DFT results

* Mg3NF3(100)/InP(100) heterojunction: r²SCAN+rVV10 with HSE06 band edges VBO (Mg3NF3 relative to InP) -1.94 eV, CBO (Mg3NF3 relative to InP) 2.16 eV
* Fm-3m Xe(100) on Pa-3 RuTe2(100): r²SCAN+rVV10 with HSE06 band edges VBO (Xe relative to RuTe2) -3.03 eV, CBO (Xe relative to RuTe2) 3.24 eV
* KZnF3(100)/cubic CdS(100) heterojunction, fit 2: r²SCAN+rVV10 with HSE06 band edges VBO (KZnF3 relative to CdS) -2.53 eV, CBO (KZnF3 relative to CdS) 1.74 eV
* InSe(0001) [P63/mmc]/GaAs(111)B heterojunction: r²SCAN+rVV10 with HSE06 band edges VBO (InSe relative to GaAs) -1.38 eV, CBO (InSe relative to GaAs) -1.57 eV
* CdZnTe2(100) [zincblende (110)]/hexagonal MoTe2(0001) heterojunction, fit 2: r²SCAN+rVV10 with HSE06 band edges VBO (CdZnTe2 relative to MoTe2) -0.0729 eV, CBO (CdZnTe2 relative to MoTe2) 0.248 eV
* HoNiSb(110)/cubic CdSe(110) heterojunction: r²SCAN+rVV10 with HSE06 band edges (remark: 4f levels left out) VBO (HoNiSb relative to CdSe) 1.52 eV, CBO (HoNiSb relative to CdSe) 0.54 eV
* AgAlS2(101)/CdSnP2(100) heterojunction: r²SCAN+rVV10 with HSE06 band edges VBO (AgAlS2 relative to CdSnP2) -0.884 eV, CBO (AgAlS2 relative to CdSnP2) 1.11 eV
* I4/mmm Ba2ZrO4(001) on R-3m Bi2Se3(0001): r²SCAN+rVV10 with HSE06 band edges VBO (Ba2ZrO4 relative to Bi2Se3) 0.163 eV, CBO (Ba2ZrO4 relative to Bi2Se3) 4.55 eV
* SnO2(100)/GdNbO4(110) heterojunction: r²SCAN+rVV10 with HSE06 band edges (remark: 4f levels left out) VBO (SnO2 relative to GdNbO4) -0.864 eV, CBO (SnO2 relative to GdNbO4) -3.20 eV
* I4/mmm Ba2HfS4(001) on Ia-3 Sc2O3(100): r²SCAN+rVV10 with HSE06 band edges VBO (Ba2HfS4 relative to Sc2O3) 1.83 eV, CBO (Ba2HfS4 relative to Sc2O3) -2.23 eV
* PrSF(001)/InP(100) heterojunction, fit 2: r²SCAN+rVV10 with HSE06 band edges (remark: 4f levels left out) VBO (PrSF relative to InP) -1.62 eV, CBO (PrSF relative to InP) -0.924 eV
* ZnSiN2(010)/BAs(110) heterojunction: r²SCAN+rVV10 with HSE06 band edges VBO (ZnSiN2 relative to BAs) -2.31 eV, CBO (ZnSiN2 relative to BAs) 0.81 eV